{"compound": "InMo4S8", "space_group": "No. 216", "method": "r2SCAN and PBEsol+U", "wavenumber of the highest-lying longitudinal polar phonon [1/cm]": 457}